Al₃Ag₂ (space group I4/mmm, No. 139) by EAM (force field) -> volume 16.7 Å³ per atom
BaSrGaSi (space group Amm2) by r2SCAN -> nearest neighbours (Ga–Si) 2.58 Å, nearest neighbours (Sr–Ga) 3.34 Å, nearest neighbours (Ba–Si) 3.40 Å
Al₂CuSeTe₃ (space group P1, No. 1) by HSE06 -> volume 28.0 Å³ per atom
pyrite-type osmium diselenide by r2SCAN -> highest mode slope 2.5 cm-1/GPa, highest mode Gruneisen parameter 1.55, least Gruneisen parameter of modes from 50 cm-1 1.07, bulk modulus 171 GPa
AlInBa (space group C2/m, No. 12) by r2SCAN -> electrons per atom (filled shells, Ba 5p) 5.9, band centre from the Fermi level (filled shells, Ba 5p) -14.19 eV, electrons per atom (filled shells, In 5s) 1.2, band centre from the Fermi level (filled shells, In 5s) -5.78 eV, electrons per atom (filled shells, In 5p) 2.5, band centre from the Fermi level (filled shells, In 5p) -2.36 eV
AlPtHfLi (space group F-43m, No. 216) by B1WC -> calculated smallest direct gap 2.797 eV
BaLu2Si3O10 (space group P21/m) by r2SCAN -> elastic constant (C11) 178 GPa, elastic constant (C12) 75.2 GPa, elastic constant (C13) 78.8 GPa, elastic constant (C22) 151 GPa, elastic constant (C23) 62.8 GPa, elastic constant (C33) 236 GPa
Pca21 CoAsS(010) on I4/mmm KrF2(101) by r²SCAN+rVV10 -> work of separation 1.73 J/m², shortest distance across 1.79 Å, interface dipole -3.01 eV
ZnIr₂Ba₂ (space group Immm, No. 71) by r2SCAN -> states at Fermi level with spin-orbit coupling 0.49 per eV per atom
AlCuSeS (space group I2₁2₁2₁, No. 24), Si_Al, Δμ at the growth limit of lowest defect ΔH_f by r²SCAN with HSE06 band edges (remark: further charges may be stable) -> formation energy with Fermi level at valence band top (charge +1) -0.40 eV, formation energy with Fermi level at valence band top (charge 0) 1.74 eV, formation energy with Fermi level at valence band top (charge -1) 3.71 eV
Hg₇BeSSe₇ (space group P3m1, No. 156) by PET-MAD-S 1.6+D3(BJ) (machine-learned potential) (remark: without LO-TO splitting) -> top optical phonon 530 cm⁻¹
CdBaO₂ (space group P4/mmm, No. 123), (101) slab by r2SCAN -> surface ionization energy 3.80 eV